compound & space group & theory & result \\
\hline
C14H18O3 & P1 & r²SCAN+rVV10 & electron effective mass at 4° from the normal to the bc plane 4.0 m0; effective mass of electrons at an angle of 10° to the crystallographic b axis 8.0 m0; me* (7° from [001]) 24 m0 \\
Ca3(BO3)As & P63/mmc & r2SCAN & effective mass of conduction electrons within the a–b plane 0.39 m0; me* along c 0.95 m0 \\
SrHgCd2F8 & Pmmm & r2SCAN & me* along b 0.47 m0; me*[100] 0.49 m0; me* along c 0.59 m0 \\
KCa2MnCl8 & P2/m & r²SCAN+U+rVV10 & electron effective mass at 20° from the normal to the bc plane 17 m0; me* along b 28 m0 \\